According to HSE06, Co2SiO4 (Pnma, #62) has a unit cell volume (Z = 4) of 296.0 Å³ and a volume per atom of 10.57 Å³.
At the rVV10 level, Cr3C2 (Pnma) shows a unit cell volume (Z = 4) of 178.4 Å³ and a volume per atom of 8.920 Å³.
At the r2SCAN level, Na4Ag3Al10Si4 (Cmmm, #65) shows a unit cell volume of 799.7 Å³, a number of formula units Z of 2 and a volume per atom of 19.04 Å³.
At the r2SCAN level, K3(NO2)2I (Cm, #8) shows a unit cell volume (Z = 2) of 469.8 Å³ and a volume per atom of 23.49 Å³.
At the PBEsol level, Zr8Ir5RhMn2 (Cm, #8) shows a unit cell volume of 565.6 Å³ and a number of formula units Z of 2.
At the HSE06 level, IrAl8 (I4/mmm, #139) shows a unit cell volume of 276.7 Å³ and a number of formula units Z of 2.
At the r2SCAN level, Cs4Pb5 (I4, #79) shows a unit cell volume of 938.5 Å³, a number of formula units Z of 2 and a volume per atom of 52.14 Å³.
At the r2SCAN+rVV10 level, RbRa2SbBr2 (P-3m1, #164) shows a unit cell volume of 262.1 Å³ and a number of formula units Z of 1.
According to rigid-ion Morse (force field), Zr3SiO8 (Cmmm) has a unit cell volume of 278.7 Å³ and a number of formula units Z of 2.
At the r2SCAN level, Sr2ZnSeO6 (R-3) shows a unit cell volume (hexagonal axes, Z = 3) of 348.0 Å³ and a volume per atom of 11.60 Å³.
At the r2SCAN level, Li2ZrF6 (P-31m) shows a unit cell volume of 98.55 Å³, a number of atoms in the cell of 9 and a volume per atom of 10.95 Å³.
According to PBEsol, LiAgLuBiTe4 (P2/m) has a unit cell volume (Z = 1) of 221.5 Å³.
According to PET-MAD-S 1.6 (machine-learned potential), MgZrHg (P4/nmm, #129) (remark: doubtful: it relaxed to a cell whose proportions differ from the given one's by over 8%) has a unit cell volume of 128.8 Å³, a number of formula units Z of 2 and a volume per atom of 21.47 Å³.
According to PET-OMat-S (machine-learned potential), La3RhAl3Sn2 (P-62m, #189) has a unit cell volume of 224.5 Å³ and a number of formula units Z of 1.
At the MS-PBEl level, In2Ga3P4Sb (R3m) (remark: doubtful: the cell isn't fully relaxed) shows a unit cell volume (hexagonal axes) of 736.7 Å³, a number of atoms in the cell of 30 and a volume per atom of 24.56 Å³.
According to r2SCAN, Nd(CO3)2 (C2/c, #15) has a unit cell volume (Z = 4) of 429.1 Å³.